Computed values

| Crystal | Method | Result |
|---|---|---|
| film of TaN(100) [Fm3̄m] on Cu₂CdGeTe₄(001) [I4̄2m] | r²SCAN+rVV10 | minimum interfacial distance 2.02 Å; interface dipole -1.39 eV |
| film of LaCu₂(101̄1) [P6/mmm] on InPO₄(011) [Cmcm] | r²SCAN+rVV10 | minimum interfacial distance 2.26 Å; interface dipole -2.49 eV |
| P63/mmc Ti(10-10) on P21/c ZrO2(110) | r²SCAN+rVV10 | minimum interfacial distance 2.06 Å; interface dipole 0.882 eV |
| Fm-3m Au(100) on Imma Zn2SnO4(010) [spinel (110)] | r²SCAN+rVV10 | minimum interfacial distance 2.17 Å; interface dipole -0.0212 eV |
| Pnma CaH2(011) on Fd-3m Si(100) | r²SCAN+rVV10 | minimum interfacial distance 1.55 Å |
| film of ScB₂(101̄1) [P6/mmm] on GdGaO₃(001) [Pnma] | r²SCAN+rVV10 | minimum interfacial distance 1.46 Å; interface dipole 0.26 eV |
| I4/mcm Hf2Ge(101) on I4/mmm Ba4Sb2O(001) | r²SCAN+rVV10 | minimum interfacial distance 3.01 Å; interface dipole 1.02 eV |
| film of TmMg(110) [Pm3̄m] on GaSb(110) [F4̄3m] | r²SCAN+rVV10 | minimum interfacial distance 2.74 Å; interface dipole -0.47 eV |
| film of Cu(100) [Fm3̄m] on Ba₂CaWO₆(001) [I4/m] | r²SCAN+rVV10 | minimum interfacial distance 2.05 Å; interface dipole 1.93 eV |
| film of Ir(111) [Fm3̄m] on AgScO₂(0001) [R3̄m], lattice match 3 | r²SCAN+rVV10 | minimum interfacial distance 2.69 Å; interface dipole 1.64 eV |
| film of TaN(101̄0) [P6̄2m] on BaF₂(111) [Fm3̄m] | r²SCAN+rVV10 | minimum interfacial distance 2.06 Å; interface dipole 1.57 eV |
| film of PaAs₂(101) [P4/nmm] on TlBiTe₂(0001) [R3̄m] | r²SCAN+rVV10 | minimum interfacial distance 3.22 Å; interface dipole 0.946 eV |
| film of CuPN₂(100) [I4̄2d] on Mg₄Nb₂O₉(0001) [P3̄c1] | r²SCAN+rVV10 | minimum interfacial distance 1.59 Å; interface dipole 2.25 eV |
| film of Co(101̄0) [P6₃/mmc] on SnSe(100) [Pnma] | r²SCAN+rVV10 | minimum interfacial distance 2.43 Å; interface dipole 1.22 eV |
| film of ZrSi(010) [Cmcm] on BaTiO₃(100) [Amm2] | r²SCAN+rVV10 | minimum interfacial distance 1.79 Å; interface dipole 0.22 eV |
| film of VIr₃(110) [Pm3̄m] on AlP(110) [F4̄3m] | r²SCAN+rVV10 | minimum interfacial distance 2.19 Å; interface dipole -0.15 eV |
| film of NdTe(100) [Fm3̄m] on AlN(101̄0) [P6₃mc] | r²SCAN+rVV10 | minimum interfacial distance 2.55 Å; interface dipole -0.391 eV |
| film of Fe(100) [Im3̄m] on SrO(100) [Fm3̄m], lattice match 2 | r²SCAN+rVV10 | minimum interfacial distance 2.01 Å; interface dipole 2.43 eV |
| film of NbSb₂(001) [C2/m] on La₂Sn₂O₇(100) [Fd3̄m] | r²SCAN+rVV10 | minimum interfacial distance 1.90 Å |
| film of IrO₂(110) [P4₂/mnm] on ZnRh₂O₄(100) [Fd3̄m] | r²SCAN+rVV10 | minimum interfacial distance 1.96 Å; interface dipole 0.82 eV |
| film of NdB₆(111) [Pm3̄m] on NbAs(001) [I4₁md] | r²SCAN+rVV10 | minimum interfacial distance 2.18 Å |
| Pm-3m NiAl(110) on Fm-3m Mg2Sn(111) | r²SCAN+rVV10 | minimum interfacial distance 2.51 Å; interface dipole 1.88 eV |
| film of YB₁₂(110) [Fm3̄m] on GaP(110) [F4̄3m] | r²SCAN+rVV10 | minimum interfacial distance 1.91 Å; interface dipole -0.634 eV |
| Im-3m K(100) on Cmc21 Bi2GeO5(100) | r²SCAN+rVV10 | minimum interfacial distance 2.49 Å; interface dipole -2.99 eV |
| film of Cu(111) [Fm3̄m] on Li₂AgSb(110) [F4̄3m] | r²SCAN+rVV10 | minimum interfacial distance 2.44 Å; interface dipole 1.06 eV |
| P63/mmc Pt2B(0001) on I-42m Cu2HgGeS4(110) | r²SCAN+rVV10 | minimum interfacial distance 2.28 Å; interface dipole -0.21 eV |
| film of Pd(111) [Fm3̄m] on MoS₂(0001) [R3m] | r²SCAN+rVV10 | minimum interfacial distance 2.37 Å; interface dipole 0.213 eV |
| film of CuMnAs(100) [P4/nmm] on Ba₃Nb₂O₈(011̄2) [R3̄m] | r²SCAN+rVV10 | minimum interfacial distance 2.00 Å; interface dipole 1.96 eV |
| Fm-3m Ag(111) on I-42d AgGaTe2(101) | r²SCAN+rVV10 | minimum interfacial distance 2.72 Å; interface dipole 0.00260 eV |
| film of W₅Si₃(110) [I4/mcm] on CsBr(110) [Pm3̄m] | r²SCAN+rVV10 | minimum interfacial distance 2.83 Å; interface dipole 2.39 eV |
| film of SrNb₄O₆(001) [P4/mmm] on Nd₂O₂S(0001) [P3̄m1] | r²SCAN+rVV10 | minimum interfacial distance 2.21 Å; interface dipole 0.220 eV |
| P6/mmm ThIr5(0001) on Pnma Sr2Ge(100) | r²SCAN+rVV10 | minimum interfacial distance 2.57 Å; interface dipole 3.33 eV |